First-principles data

ScCsO2 in P63/mmc by MACE-MPA-0 (machine-learned potential) -> cell volume V (8 atoms) 132.6 Å³, volume per atom 16.57 Å³